According to r²SCAN+U ΔSCF, scaled to measurement, Na$_{3}$BO$_{3}$ (P6$_{3}$/m) has a lowest Eu²⁺ 4f–5d absorption energy of 1.45 eV and a Eu²⁺ 5d–4f emission energy of 0.75 eV.
According to r²SCAN+U ΔSCF, scaled to measurement, inverse perovskite LiBaF$_{3}$ has a lowest Eu²⁺ 4f–5d absorption energy of 3.54 eV and a Eu²⁺ 5d–4f emission energy of 3.36 eV.